Computed values

Crystal, Symmetry, Theory, Result, measured
Pt6In2H, Fm-3m, r2SCAN meta-GGA, distance to the convex hull 21 meV/atom; atomization energy per atom 4.94 eV per atom; electronic density of states at the Fermi level N(EF) 0.52 per eV per atom; bare Sommerfeld coefficient 10.98 mJ/(mol K²); calculated density 17.59 g/cm3; energy of formation including the spin-orbit interaction -0.328 eV per atom, -
Co3GeSi2, P6/mmm, r2SCAN meta-GGA, distance to the convex hull 99 meV/atom; atomization energy per atom 4.82 eV per atom; electronic density of states at the Fermi level N(EF) 0.29 per eV per atom; bare Sommerfeld coefficient 4.08 mJ/(mol K²); calculated density 6.72 g/cm3, -
Mg6RhCu2, P-3m1, r2SCAN meta-GGA, distance to the convex hull 107 meV/atom; atomization energy per atom 2.72 eV per atom; electronic density of states at the Fermi level N(EF) 0.36 per eV per atom; bare Sommerfeld coefficient 7.65 mJ/(mol K²); calculated density 4.06 g/cm3, -
Y8MgAg2, C2/m, r2SCAN meta-GGA, distance to the convex hull 35 meV/atom; atomization energy per atom 3.78 eV per atom; electronic density of states at the Fermi level N(EF) 0.70 per eV per atom; bare Sommerfeld coefficient 18.1 mJ/(mol K²); calculated density 4.95 g/cm3, -
CuAuSn3, P-1, r2SCAN meta-GGA, distance to the convex hull 119 meV/atom; atomization energy per atom 3.36 eV per atom; electronic density of states at the Fermi level N(EF) 0.41 per eV per atom; bare Sommerfeld coefficient 4.85 mJ/(mol K²); calculated density 9.45 g/cm3; energy of formation including the spin-orbit interaction 0.059 eV per atom, -
Ca2Cu3Al9, C2/c, r2SCAN meta-GGA, distance to the convex hull 90 meV/atom; atomization energy per atom 3.67 eV per atom; electronic density of states at the Fermi level N(EF) 0.38 per eV per atom; bare Sommerfeld coefficient 12.6 mJ/(mol K²); calculated density 3.62 g/cm3, -
Mn4Ni5Si3, Amm2, r2SCAN meta-GGA, distance to the convex hull 37 meV/atom; atomization energy per atom 4.63 eV per atom; electronic density of states at the Fermi level N(EF) 0.48 per eV per atom; bare Sommerfeld coefficient 13.6 mJ/(mol K²); calculated density 6.88 g/cm3, -
Ca5PdPt4, P4/mmm, r2SCAN meta-GGA, distance to the convex hull 41 meV/atom; atomization energy per atom 4.60 eV per atom; electronic density of states at the Fermi level N(EF) 0.19 per eV per atom; bare Sommerfeld coefficient 4.5 mJ/(mol K²); calculated density 8.62 g/cm3; energy of formation including the spin-orbit interaction -0.820 eV per atom, -
LaPdPtGe2, P4/nmm, r2SCAN meta-GGA, distance to the convex hull 0.0 meV/atom; atomization energy per atom 5.29 eV per atom; electronic density of states at the Fermi level N(EF) 0.50 per eV per atom; bare Sommerfeld coefficient 5.85 mJ/(mol K²); calculated density 9.99 g/cm3; energy of formation including the spin-orbit interaction -0.986 eV per atom, -
La2Fe2In, P4/mbm, r2SCAN meta-GGA, distance to the convex hull 250 meV/atom; atomization energy per atom 3.97 eV per atom; electronic density of states at the Fermi level N(EF) 0.69 per eV per atom; bare Sommerfeld coefficient 8.20 mJ/(mol K²); calculated density 6.97 g/cm3, -
LaMg8Ir4, I4/mmm, r2SCAN meta-GGA, distance to the convex hull 86 meV/atom; atomization energy per atom 3.90 eV per atom; electronic density of states at the Fermi level N(EF) 0.46 per eV per atom; bare Sommerfeld coefficient 14.0 mJ/(mol K²); calculated density 7.61 g/cm3; energy of formation including the spin-orbit interaction -0.346 eV per atom, -
Bi4Au3O12, Im-3, r2SCAN meta-GGA, distance to the convex hull 23 meV/atom; atomization energy per atom 3.57 eV per atom; electronic density of states at the Fermi level N(EF) 0.15 per eV per atom; bare Sommerfeld coefficient 6.5 mJ/(mol K²); calculated density 9.47 g/cm3; energy of formation including the spin-orbit interaction -0.669 eV per atom, -
Cu3FeS4, P-43m, r2SCAN meta-GGA, distance to the convex hull 49 meV/atom; atomization energy per atom 3.89 eV per atom; electronic density of states at the Fermi level N(EF) 0.35 per eV per atom; bare Sommerfeld coefficient 6.64 mJ/(mol K²); calculated density 4.12 g/cm3, Cu3FeS4 (idaite): density 4.2 g/cm³ (specific gravity)
Hf2AlN, R-3m, r2SCAN meta-GGA, distance to the convex hull 104 meV/atom; atomization energy per atom 6.38 eV per atom; electronic density of states at the Fermi level N(EF) 0.33 per eV per atom; bare Sommerfeld coefficient 3.08 mJ/(mol K²); calculated density 10.53 g/cm3; energy of formation including the spin-orbit interaction -1.103 eV per atom, -
Y2Mn2C3, C2/m, r2SCAN meta-GGA, distance to the convex hull 59 meV/atom; atomization energy per atom 5.68 eV per atom; electronic density of states at the Fermi level N(EF) 0.33 per eV per atom; bare Sommerfeld coefficient 5.46 mJ/(mol K²); calculated density 5.98 g/cm3, -
SrAgZnGa2, I-4m2, r2SCAN meta-GGA, distance to the convex hull 22 meV/atom; atomization energy per atom 2.73 eV per atom; electronic density of states at the Fermi level N(EF) 0.44 per eV per atom; bare Sommerfeld coefficient 5.15 mJ/(mol K²); calculated density 6.32 g/cm3, -
Y6Co2Te, Immm, r2SCAN meta-GGA, distance to the convex hull 98 meV/atom; atomization energy per atom 4.37 eV per atom; electronic density of states at the Fermi level N(EF) 0.55 per eV per atom; bare Sommerfeld coefficient 11.61 mJ/(mol K²); calculated density 5.54 g/cm3; energy of formation including the spin-orbit interaction -0.316 eV per atom, -
Ba2In2Sb2P, P-1, r²SCAN+rVV10, distance to the convex hull 115 meV/atom; atomization energy per atom 3.47 eV per atom; electronic density of states at the Fermi level N(EF) 0.22 per eV per atom; bare Sommerfeld coefficient 3.57 mJ/(mol K²); calculated density 5.88 g/cm3; energy of formation including the spin-orbit interaction -0.771 eV per atom, -
ScZr3Co2, Pmc2_1, r2SCAN meta-GGA, distance to the convex hull 106 meV/atom; atomization energy per atom 5.22 eV per atom; electronic density of states at the Fermi level N(EF) 0.93 per eV per atom; bare Sommerfeld coefficient 13.08 mJ/(mol K²); calculated density 6.34 g/cm3, -
Y4CNSe2, P2/m, r2SCAN meta-GGA, distance to the convex hull 29 meV/atom; atomization energy per atom 5.94 eV per atom; electronic density of states at the Fermi level N(EF) 0.25 per eV per atom; bare Sommerfeld coefficient 4.80 mJ/(mol K²); calculated density 5.75 g/cm3, -
CaIrCuGe2, I-4m2, r2SCAN meta-GGA, distance to the convex hull 76 meV/atom; atomization energy per atom 4.67 eV per atom; electronic density of states at the Fermi level N(EF) 0.41 per eV per atom; bare Sommerfeld coefficient 4.75 mJ/(mol K²); calculated density 8.27 g/cm3; energy of formation including the spin-orbit interaction -0.493 eV per atom, -
Pd3Bi2Se2, I2_13, r2SCAN meta-GGA, distance to the convex hull 4 meV/atom; atomization energy per atom 3.50 eV per atom; electronic density of states at the Fermi level N(EF) 0.25 per eV per atom; bare Sommerfeld coefficient 4.13 mJ/(mol K²); calculated density 9.62 g/cm3; energy of formation including the spin-orbit interaction -0.338 eV per atom, -
Zr6CuZn, Pm-3, r2SCAN meta-GGA, distance to the convex hull 77 meV/atom; atomization energy per atom 4.99 eV per atom; electronic density of states at the Fermi level N(EF) 1.06 per eV per atom; bare Sommerfeld coefficient 19.92 mJ/(mol K²); calculated density 6.90 g/cm3, -
Y3S4, Cmmm, r2SCAN meta-GGA, distance to the convex hull 10 meV/atom; atomization energy per atom 5.83 eV per atom; electronic density of states at the Fermi level N(EF) 0.23 per eV per atom; bare Sommerfeld coefficient 3.85 mJ/(mol K²); calculated density 3.90 g/cm3, -
HgPd4F12, I4/mmm, r2SCAN meta-GGA, distance to the convex hull 36 meV/atom; atomization energy per atom 3.06 eV per atom; electronic density of states at the Fermi level N(EF) 0.09 per eV per atom; bare Sommerfeld coefficient 3.7 mJ/(mol K²); calculated density 5.50 g/cm3; energy of formation including the spin-orbit interaction -1.445 eV per atom, -
GaTi4N2S, P-6m2, r2SCAN meta-GGA, distance to the convex hull 48 meV/atom; atomization energy per atom 5.79 eV per atom; electronic density of states at the Fermi level N(EF) 0.52 per eV per atom; bare Sommerfeld coefficient 9.76 mJ/(mol K²); calculated density 5.32 g/cm3, -
SrPb2OsO6, P2_1/c, r2SCAN meta-GGA, distance to the convex hull 29 meV/atom; atomization energy per atom 4.88 eV per atom; electronic density of states at the Fermi level N(EF) 0.23 per eV per atom; bare Sommerfeld coefficient 5.5 mJ/(mol K²); calculated density 8.67 g/cm3; energy of formation including the spin-orbit interaction -1.567 eV per atom, -
Y2ScMg3, P4/mmm, r2SCAN meta-GGA, distance to the convex hull 9 meV/atom; atomization energy per atom 2.98 eV per atom; electronic density of states at the Fermi level N(EF) 0.93 per eV per atom; bare Sommerfeld coefficient 13.14 mJ/(mol K²); calculated density 3.12 g/cm3, -
3R-Pr5Ni19, -, r2SCAN meta-GGA, distance to the convex hull 0.0 meV/atom; electronic density of states at the Fermi level N(EF) 0.70 per eV per atom; bare Sommerfeld coefficient 39.6 mJ/(mol K²); calculated density 8.74 g/cm3; M_tot (excl. 4f) 5.05 μB per formula unit, -
Y6Sn2SbTe3, C2/m, r²SCAN+rVV10, distance to the convex hull 0.0 meV/atom; atomization energy per atom 4.99 eV per atom; electronic density of states at the Fermi level N(EF) 0.20 per eV per atom; bare Sommerfeld coefficient 5.8 mJ/(mol K²); calculated density 5.95 g/cm3; energy of formation including the spin-orbit interaction -1.382 eV per atom, -
Hf6C3ON2, C2/m, r2SCAN meta-GGA, distance to the convex hull 38 meV/atom; atomization energy per atom 7.80 eV per atom; electronic density of states at the Fermi level N(EF) 0.22 per eV per atom; bare Sommerfeld coefficient 6.2 mJ/(mol K²); calculated density 13.17 g/cm3; energy of formation including the spin-orbit interaction -1.674 eV per atom, -
Y2Pd3AgGa4, P-4m2, r2SCAN meta-GGA, distance to the convex hull 50 meV/atom; atomization energy per atom 4.20 eV per atom; electronic density of states at the Fermi level N(EF) 0.53 per eV per atom; bare Sommerfeld coefficient 12.4 mJ/(mol K²); calculated density 7.87 g/cm3, -